First-principles data

Formula, Symmetry, Case, Functional, Remark, Result
Mg₂GaPN₄, Pmn2₁, -, PBEsol, -, static dielectric constant κ 9
TiMnAs, P-62m, -, r2SCAN, -, μ_0M_s 0.20 T; electron spin polarisation at ε_F -7 %
NbNi₂Pd, Pmmn, -, r2SCAN, -, compression modulus 223 GPa
Ba₂IrZn₂, C2/m, -, r2SCAN, -, C46 0.5 GPa
strontium tungstate, P4/nbm, Hᵢ defect, HSE06, further charges may be stable, ε(1+/1−) − E_v 4.16 eV; E_c − ε(1+/1−) 1.17 eV
Y₃Mg₃AgAl₂, P6̄2m, -, r2SCAN, -, d_NN(Mg–Ag) 2.85 Å; d_NN(Mg–Al) 2.88 Å; d_NN(Y–Ag) 3.12 Å
MgBe₇O₈, P3m1, -, r2SCAN, -, E_form -2.9 eV atom⁻¹
Ni₂Cu₄Al, R3m, -, HSE03, -, density of states within about 0.2 eV of the Fermi energy 0.294 states/eV per atom; largest local spin magnetic moment μ_spin 1.087 Bohr magnetons